crystal; symmetry; functional; formation energy [eV/atom]
In8P5As3; Cm; DFT-PBEsol; -0.20
Cs4CdF6; R-3c; DFT-r2SCAN; -2.80
Mn4AgC2As; P-6m2; DFT-PBEsol; -0.04
Y2Rh2Au; P4/mbm; DFT-r2SCAN; -0.83
La2Ni5Al5; Pm; DFT-r2SCAN; -0.56
Mg6Ga2O9; R-3m; DFT-r2SCAN; -2.68
Sr2Bi2O2Se3; C2/m; r²SCAN+rVV10; -1.72
MoSSe; P3m1; r²SCAN+D3(BJ); -0.89
CrTiWN3; P3m1; RPA@r²SCAN; -0.78
Nb2FeIr3; Cmmm; DFT-r2SCAN; -0.49
HgZnSTe; P2; r²SCAN+D3(BJ)-ATM; -0.35
Sr3Ga4Al2; P-6m2; DFT-r2SCAN; -0.49